First-principles data

With r2SCAN meta-GGA, we obtain for Al$_3$Ni$_2$RhZr$_3$ in P-62m a cell volume V of 147.3 Å³, a number of formula units Z of 1 and a volume per atom of 16.37 Å³. With r2SCAN meta-GGA, we obtain for BaMg$_2$ in P6$_3$/mmc a cell volume V (12 atoms) of 405.4 Å³. With DFT (PBE), we obtain for FeO$_6$RuSc$_2$ in Pmm2 (remark: doubtful) a unit cell volume (10 atoms) of 129.4 Å³. With r2SCAN meta-GGA, we obtain for BeIrV in Pnma a conventional cell volume of 140.6 Å³, a number of atoms in the cell of 12 and a volume per atom of 11.72 Å³. With vdW-DF-C09, we obtain for CdCoO$_2$ in Pmmm a conventional cell volume of 45.34 Å³ and a number of formula units Z of 1. Calculations on GeMg$_6$S$_6$Se$_2$ in Fm-3m with HSE06 hybrid DFT yield a cell volume V of 1163 Å³ and a number of atoms in the cell of 60. With TM, we obtain for MoPtTi$_2$ in Fm-3m a unit cell volume (16 atoms) of 243.7 Å³. Calculations on O$_4$SiSn in P2$_1$ with DFT (PBEsol) yield a conventional cell volume of 215.7 Å³, a number of formula units Z of 2 and a volume per atom of 17.97 Å³. Calculations on Al$_3$GeRu$_4$ in P4/mmm with r2SCAN meta-GGA yield a volume of the conventional unit cell (Z = 1) of 106.5 Å³ and a volume per atom of 13.31 Å³. Calculations on hcp Pt in P63/mmc with DFT (PBEsol) yield a unit cell volume (2 atoms) of 30.38 Å³. With optB86b-vdW, we obtain for CdN$_2$Si in P-6m2 a conventional cell volume of 58.30 Å³ and a number of formula units Z of 1. Calculations on C$_2$SiSn in P-6m2 with rev-vdW-DF2 yield a unit-cell volume of 70.85 Å³, a number of formula units Z of 1 and a volume per atom of 17.71 Å³. Calculations on In2GaSb3 in Pm with r2SCAN meta-GGA yield a cell volume V (12 atoms) of 397.0 Å³. Calculations on MoPt$_3$Zn$_2$ in P4/mmm with r²SCAN-L yield a unit-cell volume of 89.12 Å³ and a number of formula units Z of 1. With PET-MAD-S 1.6+D3(BJ) (machine-learned potential), we obtain for S$_2$Si in P4$_2$/nmc a volume of the unit cell (Z = 2) of 124.5 Å³. With TM, we obtain for cubic Ca$_2$Sn in Fm-3m a volume of the conventional unit cell (12 atoms) of 421.1 Å³ and a volume per atom of 35.09 Å³.